Q: What does r2SCAN+U give for Cu$_{2}$CoSiO$_{5}$ [C2/m, no. 12]?
A: The volume of the unit cell is 411.1 Å³ and the number of formula units Z is 4.

Task: estimate the revTPSS result for Mg4IrPd [I422].
Answer: volume of the unit cell 222.7 Å³ and number of formula units Z 2

Q: What does rVV10 give for C$_{4}$N$_{5}$S$_{3}$ [P-1, no. 2]?
A: The unit-cell volume (Z = 2) is 325.3 Å³ and the volume per atom is 13.55 Å³.

Q: What does DFT-HSE06 give for beta-cristobalite-type GeO2 [I-42d]?
A: The unit cell volume (Z = 4) is 198.5 Å³.

Task: estimate the DFT (LDA) result for TiBaN2 [P4/nmm].
Answer: conventional cell volume (Z = 2) 122.4 Å³

Q: What does DFT-r2SCAN give for Li$_{2}$SiTeO$_{6}$ [R3, no. 146]?
A: The unit cell volume (hexagonal axes, Z = 3) is 263.7 Å³.

Q: What does rVV10 give for SnWPt$_{2}$S$_{4}$Se$_{4}$ [C2/m, no. 12]?
A: The volume of the unit cell (Z = 2) is 529.3 Å³ and the volume per atom is 22.05 Å³.

Task: estimate the DFT-r2SCAN result for KNaBa$_{4}$Ir$_{2}$O$_{12}$ [P-1, no. 2].
Answer: unit cell volume 304.6 Å³ and number of formula units Z 1

Q: What does DFT-r2SCAN give for NaRhGeO$_{4}$ [Pmmn, no. 59]?
A: The unit cell volume is 338.8 Å³ and the number of atoms in the cell is 28.

Q: What does DFT-PBEsol give for tin dioxide [Fd-3m, no. 227]?
A: The unit cell volume (48 atoms) is 716.8 Å³.

Q: What does DFT-r2SCAN give for Ag$_{4}$InF$_{8}$ [R-3m, no. 166]?
A: The cell volume V (hexagonal axes) is 670.8 Å³, the number of atoms in the cell is 39 and the volume per atom is 17.20 Å³.

Q: What does HISS give for Sc2SnP [R-3m]?
A: The cell volume (hexagonal axes, Z = 3) is 257.6 Å³ and the volume per atom is 21.47 Å³.

Task: estimate the PET-OMAD-S (machine-learned potential) result for NbW$_{3}$ [P4/mmm, no. 123].
Answer: cell volume V (Z = 1) 64.39 Å³

Task: estimate the r2SCAN+rVV10 result for Hg2CdTe2S [Imm2].
Answer: cell volume 375.2 Å³, number of atoms in the cell 12 and volume per atom 31.27 Å³

Q: What does optB88-vdW give for AsTe [Fm-3m]?
A: The conventional cell volume (Z = 4) is 212.3 Å³ and the volume per atom is 26.54 Å³.

Q: What does DFT-PBE give for Ru2GeSi [P21]?
A: The cell volume (8 atoms) is 111.7 Å³.

Task: estimate the DFT-PBEsol result for HfVNi$_{4}$Si$_{4}$ [Cmmm, no. 65].
Answer: conventional cell volume 254.5 Å³, number of formula units Z 2 and volume per atom 12.72 Å³

Q: What does PET-MAD-S 1.6 (machine-learned potential) give for Ag$_{5}$BiF$_{8}$ [C2/m, no. 12]?
A: The volume of the conventional unit cell is 453.5 Å³ and the number of formula units Z is 2.

Task: estimate the DFT-HSE06 result for Nb3Hg [Pm-3n].
Answer: volume of the unit cell 145.3 Å³ and number of formula units Z 2

Q: What does DFT-r2SCAN give for lithium vanadyl silicate [P4/nmm, no. 129]?
A: The unit-cell volume is 178.9 Å³ and the number of formula units Z is 2.

Q: What does DFT (LDA) give for ZnHgS2 [P3m1]?
A: The unit-cell volume is 85.53 Å³ and the number of formula units Z is 1.

Q: What does r2SCAN+rVV10 give for RbFeSe$_{2}$ [C2/c, no. 15]?
A: The unit-cell volume is 464.3 Å³ and the number of atoms in the cell is 16.

Q: What does PET-OMAD-S (machine-learned potential) give for Al2GaInN4 [R3m]?
A: The volume of the conventional unit cell (hexagonal axes) is 285.8 Å³, the number of formula units Z is 3 and the volume per atom is 11.91 Å³.

Q: What does DFT-r2SCAN give for barium carbonate [P-62m, no. 189]?
A: The unit cell volume (Z = 3) is 248.4 Å³.

Task: estimate the DFT (LDA) result for Nb2WRuC4 [P3m1].
Answer: cell volume 83.75 Å³ and number of atoms in the cell 8

Task: estimate the DFT-r2SCAN result for UCoAl [P-62m, no. 189].
Answer: unit cell volume 151.0 Å³ and number of atoms in the cell 9

Task: estimate the MACE-MPA-0 (machine-learned potential) result for YTaN$_{2}$O [Fmmm, no. 69].
Answer: conventional cell volume (40 atoms) 502.9 Å³

Task: estimate the r2SCAN+rVV10 result for Cd3ZnGe2Te4Se2 [R3m].
Answer: unit cell volume (hexagonal axes, 36 atoms) 1043 Å³

Task: estimate the DFT-r2SCAN result for Ba2SnTe3 [P-3m1].
Answer: unit cell volume 241.2 Å³, number of formula units Z 1 and volume per atom 40.20 Å³

Task: estimate the vdW-DF-C09 result for Si$_{3}$C [P3m1, no. 156].
Answer: unit-cell volume (Z = 1) 59.36 Å³

Task: estimate the DFT-PBE result for wurtzite aluminum nitride [P6$_{3}$mc, no. 186].
Answer: unit cell volume (4 atoms) 42.52 Å³

Task: estimate the r2SCAN+rVV10 result for Cs2ZnSiSe4 [Fddd].
Answer: cell volume V 2092 Å³ and number of formula units Z 8